Simulation summary

formula	space group	theory	result
Sc3Ga3Si	Imm2	r²SCAN	average Bader volume per Sc atom 12.5 Å3; average Bader volume per Ga atom 24.1 Å3; average Bader volume per Si atom 22.6 Å3
Sc4MgNi5	P4/mmm, no. 123	r²SCAN	average Bader volume per Sc atom 10.7 Å3; average Bader volume per Mg atom 5.7 Å3; average Bader volume per Ni atom 20.8 Å3
ScTa2(P2O7)3	P21/c, no. 14	r²SCAN	average Bader volume per Sc atom 8.3 Å3; average Bader volume per Ta atom 9.6 Å3; average Bader volume per P atom 2.8 Å3; average Bader volume per O atom 16.7 Å3
Hf2Zr3P2Te4	R-3m, no. 166	r2SCAN+rVV10	average Bader volume per Hf atom 13.8 Å3; average Bader volume per Zr atom 15.3 Å3; average Bader volume per P atom 23.5 Å3; average Bader volume per Te atom 33.9 Å3
Ca3Cu2Ge2P4	P-3m1	r2SCAN+rVV10	average Bader volume per Ca atom 13.2 Å3; average Bader volume per Cu atom 15.4 Å3; average Bader volume per Ge atom 23.9 Å3; average Bader volume per P atom 26.3 Å3
Cs2SnS3	C2/m, no. 12	r2SCAN+rVV10	average Bader volume per Cs atom 39.8 Å3; average Bader volume per Sn atom 19.0 Å3; average Bader volume per S atom 38.2 Å3
Sc2Mg2Ag2AuIn	P-4m2	r²SCAN	average Bader volume per Sc atom 11.9 Å3; average Bader volume per Mg atom 6.3 Å3; average Bader volume per Ag atom 27.3 Å3; average Bader volume per Au atom 32.2 Å3; average Bader volume per In atom 32.2 Å3
K2AcBiTe4	P2/m	r2SCAN+rVV10	average Bader volume per K atom 22.9 Å3; average Bader volume per Bi atom 27.4 Å3; average Bader volume per Ac atom 27.4 Å3; average Bader volume per Te atom 52.2 Å3
TlNbWO6	Imma, no. 74	r²SCAN	average Bader volume per Tl atom 33.8 Å3; average Bader volume per Nb atom 8.8 Å3; average Bader volume per W atom 8.5 Å3; average Bader volume per O atom 14.6 Å3
K2LiCaBr5	Cmc21, no. 36	r2SCAN+rVV10	average Bader volume per K atom 21.6 Å3; average Bader volume per Li atom 3.9 Å3; average Bader volume per Ca atom 13.7 Å3; average Bader volume per Br atom 41.9 Å3
Ba4MgIn2	R-3m, no. 166	r²SCAN	average Bader volume per Ba atom 36.9 Å3; average Bader volume per Mg atom 36.4 Å3; average Bader volume per In atom 62.9 Å3
CaSe	R3m	r2SCAN+rVV10	average Bader volume per Ca atom 14.1 Å3; average Bader volume per Se atom 38.1 Å3
RbZnBr3	Cmc21	r2SCAN+rVV10	average Bader volume per Rb atom 30.7 Å3; average Bader volume per Zn atom 13.2 Å3; average Bader volume per Br atom 38.7 Å3
RbCdNpTe3	P21/m, no. 11	r2SCAN+rVV10	average Bader volume per Rb atom 29.7 Å3; average Bader volume per Cd atom 22.4 Å3; average Bader volume per Np atom 23.9 Å3; average Bader volume per Te atom 48.2 Å3
Pt5Zn6	Immm, no. 71	r²SCAN	average Bader volume per Pt atom 19.2 Å3; average Bader volume per Zn atom 11.3 Å3
CuAsSe2	Pnma, no. 62	r2SCAN+rVV10	average Bader volume per Cu atom 14.4 Å3; average Bader volume per As atom 20.9 Å3; average Bader volume per Se atom 25.8 Å3